Calculated properties

formula & space group & theory & unit cell volume (14 atoms) [Å³] \\
\hline
Ag$_4$Mg$_2$Ca & I4/mmm, No. 139 & MS-B86bl & 288.5 \\